Bi2O2(SO4) (space group C2/c), electron self-trapping
functional: r2SCAN meta-GGA
energy gain of the trapped state over the delocalized state: 0.14 eV
level depth from the CBM (E_CBM − E): 1.44 eV
distortion energy E_dist: 1.30 eV

YAgMgF6 (space group P42nm), self-trapped hole (STH)
functional: r2SCAN meta-GGA
energy gain of the trapped state over the delocalized state: 1.68 eV
Et − Ev: 3.48 eV
distortion energy E_dist: 1.80 eV
hopping barrier: 0.66 eV

AgZnInTe3 (space group Cm), electron self-trapping
functional: r2SCAN+rVV10
remark: no self-trapped carrier was found
energy gain of the trapped state over the delocalized state: 0.00 eV

Ag2Ga2Te3Se (space group C2), electron self-trapping
functional: r2SCAN+rVV10
remark: no self-trapped carrier was found
energy gain of the trapped state over the delocalized state: 0.00 eV

dimagnesium silicate (Mg2SiO4) (space group P-3m1), electron self-trapping
functional: r2SCAN meta-GGA
remark: no self-trapped carrier was found
energy gain of the trapped state over the delocalized state: 0.00 eV

BaAgScS3 (space group Pnma), electron self-trapping
functional: r2SCAN meta-GGA
remark: no self-trapped carrier was found
energy gain of the trapped state over the delocalized state: 0.00 eV

Zr3Sn2Se8 (space group C2/m), self-trapped hole (STH)
functional: r2SCAN+rVV10
remark: no self-trapped carrier was found
energy gain of the trapped state over the delocalized state: 0.00 eV

tribarium silicate (Ba3SiO5) (space group I4/mcm), self-trapped hole (STH)
functional: r2SCAN meta-GGA
energy gain of the trapped state over the delocalized state: 0.50 eV